With r2SCAN meta-GGA, we obtain for NbAl (Cmmm, #65) a volume of the conventional unit cell of 66.72 Å³, a number of atoms in the cell of 4 and a volume per atom of 16.68 Å³.

With r2SCAN+rVV10, we obtain for MgCoTe₃ (P2₁, #4) a volume of the conventional unit cell of 2093 Å³ and a number of atoms in the cell of 80.

Calculations on Ga₂PSb (P4̄m2, #115) with PET-MAD-S 1.6 (machine-learned potential) yield a volume of the conventional unit cell of 97.29 Å³ and a number of formula units Z of 1.

With MACE-MPA-0 (machine-learned potential), we obtain for InGa3O6 (Cm) a volume of the conventional unit cell of 237.5 Å³ and a number of formula units Z of 2.

Calculations on Y4MgCu3 (Pmmm) with r2SCAN meta-GGA yield a volume of the conventional unit cell of 178.0 Å³ and a number of atoms in the cell of 8.

With DFT (PBE), we obtain for Ag₂CaO₄ (I4₁/a, #88) a volume of the conventional unit cell (Z = 4) of 368.5 Å³.

With DFT (PBEsol), we obtain for Zn3Al2Te6 (R3) a volume of the conventional unit cell (hexagonal axes, Z = 3) of 971.9 Å³.

Calculations on Li₂CuAs (P6₃/mmc, #194) with optB86b-vdW yield a volume of the conventional unit cell of 118.6 Å³, a number of formula units Z of 2 and a volume per atom of 14.82 Å³.

With r2SCAN meta-GGA, we obtain for Ga₂Al₂P₃Sb (C2, #5) a volume of the conventional unit cell of 357.3 Å³, a number of formula units Z of 2 and a volume per atom of 22.33 Å³.

Calculations on LuCuO₂ (P6₃/mmc, #194) with r2SCANh yield a volume of the conventional unit cell (8 atoms) of 115.7 Å³ and a volume per atom of 14.46 Å³.

With r2SCAN+rVV10, we obtain for niobium pentachloride (P2₁/c, #14) a volume of the conventional unit cell of 627.4 Å³ and a number of formula units Z of 4.

Calculations on Si3GeC4 (Amm2) with vdW-DF3-opt2 yield a volume of the conventional unit cell (16 atoms) of 181.5 Å³.

Calculations on Pt3Cu3Al2 (Pmmm) with r2SCAN meta-GGA yield a volume of the conventional unit cell of 107.3 Å³ and a number of formula units Z of 1.

Calculations on Ga2Al2PSb3 (Cm) with DFT (PBEsol) yield a volume of the conventional unit cell of 424.4 Å³, a number of formula units Z of 2 and a volume per atom of 26.52 Å³.

Calculations on Y₂MgCu₂ (Cmmm, #65) with r2SCAN meta-GGA yield a volume of the conventional unit cell of 219.1 Å³ and a number of atoms in the cell of 10.

With Stillinger-Weber (force field), we obtain for CdZn₂SeTe₂ (Imm2, #44) a volume of the conventional unit cell (Z = 2) of 337.3 Å³.

With DFT (PBEsol), we obtain for Cr4ZrN5 (I4/m) a volume of the conventional unit cell of 184.8 Å³ and a number of formula units Z of 2.

Calculations on RbTlAg₂Cl₅ (P4/mmm, #123) with r2SCAN+rVV10 yield a volume of the conventional unit cell of 244.3 Å³, a number of formula units Z of 1 and a volume per atom of 27.15 Å³.

With DFT (PBE), we obtain for AlGaSb₂ (P4̄m2, #115) a volume of the conventional unit cell of 120.5 Å³ and a number of formula units Z of 1.

With PBE0, we obtain for La₂WO₆ (I4̄2m, #121) a volume of the conventional unit cell (Z = 2) of 298.6 Å³.

Calculations on Ba₂SrMn₂O₈ (R3̄m, #166) with r2SCAN+rVV10 yield a volume of the conventional unit cell (hexagonal axes) of 578.1 Å³ and a number of atoms in the cell of 39.

With r2SCANh, we obtain for VCo₃ (P6₃/mmc, #194) a volume of the conventional unit cell of 286.6 Å³ and a number of formula units Z of 6.

With DFT (PBEsol), we obtain for InGaNAs (P3m1, #156) a volume of the conventional unit cell of 75.19 Å³ and a number of atoms in the cell of 4.

Calculations on Na₂YAgI₂Br₄ (P1, #1) with WC yield a volume of the conventional unit cell (Z = 1) of 327.7 Å³.

Calculations on Rb₂InGaAs₂O (P1, #1) with r2SCAN meta-GGA yield a volume of the conventional unit cell (7 atoms) of 183.4 Å³.

With SevenNet-l3i5 (machine-learned potential), we obtain for LaLuAl2O6 (P21/c) a volume of the conventional unit cell (20 atoms) of 259.3 Å³.

Calculations on PtNiGe₂ (Pmn2₁, #31) with DFT (PBEsol) yield a volume of the conventional unit cell (8 atoms) of 118.2 Å³.

Calculations on In₂Ga₃AsBi₄ (R3m, #160) with MACE-MPA-0 (machine-learned potential) yield a volume of the conventional unit cell (hexagonal axes, Z = 3) of 1005 Å³.

Calculations on antifluorite Rb2Se (Fm-3m) with DFT-LDA yield a volume of the conventional unit cell of 478.7 Å³ and a number of atoms in the cell of 12.

With HSE06 hybrid DFT, we obtain for KSeO₄ (P1̄, #2) a volume of the conventional unit cell of 218.9 Å³ and a number of atoms in the cell of 12.

Calculations on Pb15OsTe24 (P1) with r2SCAN+rVV10 yield a volume of the conventional unit cell of 1343 Å³ and a number of formula units Z of 1.

Calculations on MgTiZnGa (Pmmm, #47) with r2SCAN+SOC yield a volume of the conventional unit cell (4 atoms) of 63.99 Å³.